Formula & Space group & Case & Functional & Remark & Result \\
\hline
tetragonal Cr$_2$W & I4/mmm, no. 139 & - & PBEsol+DMFT & - & electronic heat capacity coefficient γ 5.328 mJ/(mol K²) \\
triclinic SnTiF$_6$ & P1, no. 1 & - & r²SCAN, harmonic & - & ratio of the lowest phonon gap's upper edge to its lower (1 if there is no gap) by r2SCAN 1.03; zero-point energy by r2SCAN 48.9 meV per atom; vibrational entropy at 298 K by r2SCAN 228.8 J/(mol K) \\
monoclinic Rh$_2$Zr$_6$Hf & C2/m, no. 12 & - & DFT-r2SCAN & - & energy above hull 41 meV/atom; cohesive energy 6.08 eV/atom; states at Fermi level 0.88 per eV per atom; unenhanced Sommerfeld coefficient 18.72 mJ/(mol K²); density 8.45 g/cm³; formation energy with spin-orbit coupling -0.374 eV/atom \\
tetragonal Zn$_4$PtLa$_2$Ge$_3$ & P$\bar{4}$m2, no. 115 & - & DFT-r2SCAN & - & energy above hull 59 meV/atom; cohesive energy 3.74 eV/atom; states at Fermi level 0.35 per eV per atom; unenhanced Sommerfeld coefficient 8.4 mJ/(mol K²); density 8.15 g/cm³; formation energy with spin-orbit coupling -0.625 eV/atom \\
cubic double perovskite WMgBa$_2$O$_6$ & - & - & DFT-r2SCAN & - & isochoric heat capacity (50 K) 37 J/(mol K); isochoric heat capacity (100 K) 92 J/(mol K); isochoric heat capacity (200 K) 163 J/(mol K); isochoric heat capacity (298 K) 199 J/(mol K); isochoric heat capacity (600 K) 234 J/(mol K); isochoric heat capacity (1000 K) 244 J/(mol K) \\
orthorhombic NiY$_4$Ge$_8$ & Pmm2, no. 25 & - & DFT-r2SCAN & - & energy above hull 16 meV/atom; cohesive energy 4.71 eV/atom; states at Fermi level 0.31 per eV per atom; unenhanced Sommerfeld coefficient 9.4 mJ/(mol K²); density 6.28 g/cm³ \\
Mo2Ir3Zn & P4/mmm & - & DFT-r2SCAN & - & energy above hull 13 meV/atom; cohesive energy 6.01 eV/atom; states at Fermi level 0.49 per eV per atom; unenhanced Sommerfeld coefficient 6.90 mJ/(mol K²); density 16.03 g/cm³; formation energy with spin-orbit coupling -0.315 eV/atom \\
tetragonal Cs$_3$GeF$_7$ & P4/mbm, no. 127 & - & DFT-r2SCAN & - & vibrational entropy (50 K) 76 J/(mol K); vibrational entropy (100 K) 165 J/(mol K); vibrational entropy (200 K) 294 J/(mol K); vibrational entropy (298 K) 384 J/(mol K); vibrational entropy (600 K) 561 J/(mol K); vibrational entropy (1000 K) 698 J/(mol K) \\
CuZr2Te4 & Fd-3m & - & r²SCAN+rVV10 & - & energy above hull 71 meV/atom; cohesive energy 4.57 eV/atom; states at Fermi level 0.54 per eV per atom; unenhanced Sommerfeld coefficient 8.96 mJ/(mol K²); density 6.35 g/cm³; formation energy with spin-orbit coupling -0.827 eV/atom \\
Sc3TaFe8 & P3m1 & - & DFT-r2SCAN & - & energy above hull 18 meV/atom; cohesive energy 4.92 eV/atom; states at Fermi level 0.31 per eV per atom; unenhanced Sommerfeld coefficient 8.9 mJ/(mol K²); density 7.38 g/cm³; formation energy with spin-orbit coupling -0.142 eV/atom \\
hexagonal AlNiZr & P$\bar{6}$2m, no. 189 & - & DFT-r2SCAN & - & energy above hull 0.0 meV/atom; cohesive energy 5.32 eV/atom; states at Fermi level 0.34 per eV per atom; unenhanced Sommerfeld coefficient 2.43 mJ/(mol K²); density 6.18 g/cm³ \\
cubic AlTi$_3$ & Pm$\bar{3}$n, no. 223 & - & PBEsol+DMFT & - & electronic heat capacity coefficient γ 16.876 mJ/(mol K²) \\
tetragonal RhIrBa$_2$Sb$_2$F$_2$ & P$\bar{4}$m2, no. 115 & - & PBEsol+DMFT & - & electronic heat capacity coefficient γ 11.112 mJ/(mol K²) \\
Rh4CuZnGa2 & P4/mmm & P4/mmm order with 67% unlike pairs & PBEsol+DMFT & - & electronic heat capacity coefficient γ 13.232 mJ/(mol K²) \\
orthorhombic Al$_2$Ra$_3$Ge$_2$ & Immm, no. 71 & - & DFT-r2SCAN & - & energy above hull 0.0 meV/atom; cohesive energy 3.21 eV/atom; states at Fermi level 0.39 per eV per atom; unenhanced Sommerfeld coefficient 6.37 mJ/(mol K²); density 6.05 g/cm³; formation energy with spin-orbit coupling -0.451 eV/atom \\
ZrCoNiZn & F-43m & - & PBEsol+DMFT & - & electronic heat capacity coefficient γ 11.228 mJ/(mol K²) \\
(ZrO$_2$)$_{0.44}$(GeO$_2$)$_{0.37}$(HfO$_2$)$_{0.19}$ glass & - & - & r²SCAN+rVV10 & a learned potential made the glass & vibrational entropy at 300 K 2.29 k_B per atom; zero-point energy 72.1 meV/atom \\
monoclinic Nb$_3$Ta$_6$Te$_2$S$_3$ & P2$_1$/m, no. 11 & - & DFT-r2SCAN & - & energy above hull 10 meV/atom; cohesive energy 6.36 eV/atom; states at Fermi level 0.46 per eV per atom; unenhanced Sommerfeld coefficient 15.3 mJ/(mol K²); density 10.67 g/cm³; formation energy with spin-orbit coupling -0.620 eV/atom \\
monoclinic Pt$_2$CoTe$_6$ & C2/m, no. 12 & - & r²SCAN+rVV10 & - & energy above hull 44 meV/atom; cohesive energy 3.90 eV/atom; states at Fermi level 0.33 per eV per atom; unenhanced Sommerfeld coefficient 6.93 mJ/(mol K²); density 8.60 g/cm³; formation energy with spin-orbit coupling -0.305 eV/atom \\
tetragonal ordered Ba$_{0.75}$Sr$_{0.25}$F$_2$ & I4/mmm, no. 139 & - & DFT-r2SCAN & - & vibrational entropy (50 K) 8.1 J/(mol K); vibrational entropy (100 K) 28.2 J/(mol K); vibrational entropy (200 K) 65.7 J/(mol K); vibrational entropy (298 K) 92.1 J/(mol K); vibrational entropy (600 K) 142.5 J/(mol K); vibrational entropy (1000 K) 180.3 J/(mol K) \\
TiNiB4 & P6/mmm & - & DFT-r2SCAN & - & energy above hull 107 meV/atom; cohesive energy 6.22 eV/atom; states at Fermi level 0.05 per eV per atom; unenhanced Sommerfeld coefficient 0.72 mJ/(mol K²); density 5.22 g/cm³ \\
orthorhombic NiSrGe$_2$ & Cmcm, no. 63 & - & PBEsol+DMFT & - & electronic heat capacity coefficient γ 5.336 mJ/(mol K²) \\
(100)-oriented tetragonal RhYPO surface & P4/nmm, no. 129 & 7.8 Å thin film & PBEsol+DMFT & - & electronic heat capacity coefficient γ 2.260 mJ/(mol K²) \\
rhombohedral Co$_9$Ti$_2$Y & R$\bar{3}$m, no. 166 & - & DFT-r2SCAN & - & energy above hull 49 meV/atom; cohesive energy 4.81 eV/atom; states at Fermi level 1.05 per eV per atom; unenhanced Sommerfeld coefficient 29.6 mJ/(mol K²); density 7.62 g/cm³ \\